DFT results

Calculations on AsPtS (P213, no. 198) with LAK yield a volume per atom of 18.9 A^3/atom. With r²SCAN+rVV10, we obtain for Mo6Te6Zn (C2, no. 5) a volume per atom of 25.4 A^3/atom. Calculations on HfPTa (Pnma, no. 62) with r2SCAN yield a volume per atom of 16.6 A^3/atom. Calculations on HfNi3Zn9 (C2/m, no. 12) with r2SCAN yield a volume per atom of 13.5 A^3/atom.